Computed values

InTa₄C₂As in P6̄m2 was studied in PBEsol, where its lowest zone-centre optic mode frequency (negative when imaginary) equals 71.44 cm^-1.
Within r2SCAN+rVV10, TaTl₂Cl₄F₂ in C2/m is found to have a 6s orbital population per Tl atom (occupied states) of 2.0, an occupied Tl 6s band center relative to the valence band maximum of -5.18 eV, a 6p orbital population per Tl atom (occupied states) of 0.5, an occupied Tl 6p band center relative to the valence band maximum of -4.97 eV, a 5d orbital population per Ta atom (occupied states) of 2.8 and an occupied Ta 5d band center relative to the valence band maximum of -4.87 eV.
Within r2SCAN, NiScGe in Pnma is found to have an average partial charge on scandium by Bader partitioning of 1.59 e, an average partial charge on nickel by Bader partitioning of -0.72 e and an average partial charge on germanium by Bader partitioning of -0.87 e.
Ag₂SiTe₃ in Cmc2₁ was studied in r2SCAN+rVV10, where its V/N equals 30 Å^3/atom.
Within r2SCAN, CrBa₃N₃ in P6₃/m is found to have a single-axis rms displacement u_rms (Ba, 0 K) of 0.040 angstrom, a single-axis rms displacement u_rms (Cr, 0 K) of 0.042 angstrom and a single-axis rms displacement u_rms (N, 0 K) of 0.066 angstrom.
Within r2SCAN+U, the (201̄) surface of Ti₃O₅ in C2/m (outermost layer O, subsurface Ti₂O₂, from the bulk band edges) is found to have a surface EA of 3.1 eV.
Within r2SCAN+rVV10, Rb₅Fr₂O₂Br₃ in I4/mmm is found to have an E above hull of 10 meV per atom, a mass density of 4.45 g/cm³ and an E_form (SOC) of -1.566 eV atom⁻¹.
Zr₃HfC₂Se₂ in P3m1 was studied in r2SCAN, where its 5d orbital population per Hf atom (occupied states) equals 2.9, its 4d orbital population per Zr atom (occupied states) equals 2.9, its zirconium 4d band centre (filled states only, Fermi level at zero) equals -3.46 eV, its 2p orbital population per C atom (occupied states) equals 3.3, its carbon 2p band centre (filled states only, Fermi level at zero) equals -3.65 eV and its 4p orbital population per Se atom (occupied states) equals 4.6.
Within r2SCAN, TaTmCa₂O₆ in P2₁/c is found to have a ΔEf of -3.5 eV atom⁻¹.
Within PET-MAD-S 1.6 (machine-learned potential), SnRuLa in P4/nmm is found to have a V/N of 25 Å^3/atom.
a-La₀.₆₄Ti₀.₃₆O₁.₆₈ was studied in r2SCAN+rVV10 (remark: a learned potential made the glass; this method failed its lab check; its conductivities tend to be low), where its κ at 300 K in the Allen-Feldman model equals 0.767 W/m-K and its α(300 K) equals 0.344 mm²/s.
Within r2SCAN, Au₂Pd₆Zr in P4₂/mnm is found to have a zz component of the Zr electric-field-gradient tensor in its principal axis system of -0.81 ×10²¹ V/m², a Zr quadrupolar coupling constant CQ (absolute value) of 3.46 MHz and a highest Zr NQR frequency of 1.03 MHz.
The (210) surface of MgSc₂Ge₂ in P4/mbm was studied in r2SCAN, where its electron work function equals 4.2 eV.
IrNb3Te6 in P6322 was studied in r2SCAN, where its ratio of absorption cross-section to particle volume for a small sphere suspended in water at wavelengths of 400 to 700 nm equals 11 μm²/μm³ and its ratio of absorption cross-section to particle volume for a small sphere suspended in water at wavelengths of 700 to 1350 nm equals 4.4 μm²/μm³.
Within EAM (force field), Cu₃AgPt in R3m is found to have a lowest zone-centre optic mode frequency (negative when imaginary) of 46.23 cm^-1.
rhombohedral Ba₂NF(101̄4) on top of cubic indium phosphide (100), lattice match 2 was studied in r2SCAN+rVV10, where its shortest film–substrate distance equals 1.70 angstrom.
Within HSE06, SnGeSTe in R3m (+2.4% biaxial strain in (0001), no Poisson relaxation) (remark: doubtful: the k-points may have missed a band edge, or a crossing of bands) is found to have a calculated E_gap of 0.5 eV.
Co₅Fe₃ in Amm2 was studied in r2SCAN, where its 3d orbital population per Fe atom (occupied states) equals 6.7, its iron 3d band centre (filled states only, Fermi level at zero) equals -3.17 eV, its 3d orbital population per Co atom (occupied states) equals 7.7 and its cobalt 3d band centre (filled states only, Fermi level at zero) equals -3.20 eV.
Within PBEsol, Zr₅HfO₆ in P6̄2m is found to have an arithmetic mean of the Voigt and Reuss shear moduli of 127.1 GPa, a Hill Young's modulus EH of 318.6 GPa, a c11 of 364.3 GPa, a c12 of 110.9 GPa, a c13 of 153.9 GPa and a c33 of 380.9 GPa.
Ba₃TiO₆ in R3c was studied in G0W0 from r2SCAN (with r2SCAN's spin-orbit coupling added), where its calculated Eg^dir (G0W0+SOC) equals 6.19 eV and its calculated ΔEg (direct minus fundamental, SOC-corrected G0W0) equals 0.00 eV.
Within r2SCAN+rVV10, BiZrCa in I4/mmm is found to have a worst-axis resistivity scaling figure of merit ρ0 × λ of 72.6 ×10⁻¹⁶ Ω m².
Within HSEsol, Ga₃In₂₈AsO₄₈ in P1̄ is found to have a magnetic moment of 0.0 μB/atom.
Within r2SCAN+U+rVV10, MnFr₂Cl₆ in Fm3̄m is found to have a valence-band separation Ev1 − Ev2 within the VBM spin channel of 0.00 eV.
Sc₃O₄At in P4/mmm was studied in HSE06, where its calculated E_gap equals 1.9 eV.